{"formula": "tetragonal Lu₂ScTiO₆", "sg": "I4/m, no. 87", "xc": "HSE06+D3(BJ)-ATM", "remark": "another spin order may be lower", "total magnetic moment [μB per formula unit]": 0.96}
{"formula": "monoclinic Lu₂Si₄CN₆", "sg": "P2₁/c, no. 14", "xc": "r2SCAN", "total magnetic moment [μB per formula unit]": 0.00}
{"formula": "tetragonal Li₂Be₄SiP₂", "sg": "I4/mmm, no. 139", "xc": "r2SCAN", "total magnetic moment [μB per formula unit]": 0.00}
{"formula": "monoclinic RbBiO₂", "sg": "C2/c, no. 15", "xc": "r2SCAN", "total magnetic moment [μB per formula unit]": 0.00}
{"formula": "hexagonal Mn₂Ta₉S₆", "sg": "P6̄2m, no. 189", "xc": "r2SCAN+rVV10", "total magnetic moment [μB per formula unit]": 0.00}
{"formula": "monoclinic Na₂NiTiO₄", "sg": "P2/m, no. 10", "xc": "PBEsol+U", "remark": "other calculations of this phase find no net moment", "total magnetic moment [μB per formula unit]": 2.0}
{"formula": "cubic Co₃Au", "sg": "Pm3̄m, no. 221", "xc": "PBEsol", "remark": "another spin order may be lower", "total magnetic moment [μB per formula unit]": 5.09}
{"formula": "tetragonal Hf₂FeNi", "sg": "P4/mmm, no. 123", "xc": "r2SCAN", "total magnetic moment [μB per formula unit]": 0.98}